DFT results

* Na3Li3Fe2F12 in Ia-3d: r2SCAN+U Bader partial charge averaged over Na sites 0.91 e, Bader partial charge averaged over Li sites 0.91 e, Bader partial charge averaged over Fe sites 2.14 e, Bader partial charge averaged over F sites -0.81 e